MACE-MPA-0 (machine-learned potential) run on MgZn5CdS7 (Cm) finished: energy of formation = -0.9 eV per atom
r²SCAN run on ScAu5 (C2/m) finished: energy of formation = -0.4 eV per atom
r²SCAN run on Sn(PO4)F (Pnma) finished: energy of formation = -2.3 eV per atom
r²SCAN run on TaWTi2C4 (R3m) finished: energy of formation = -0.7 eV per atom
r²SCAN run on monoclinic Zr8ON2 (#12) finished: energy of formation = -1.3 eV per atom
HSE06 run on monoclinic B3C2N3 (#8), ISPIN = 1 finished: energy of formation = -0.9 eV per atom
r2SCAN+rVV10 run on rhombohedral SrCa8Sb6 (#148) finished: energy of formation = -1.2 eV per atom
PBEsol run on tetragonal NaCuC2 (#123) finished: energy of formation = 0.4 eV per atom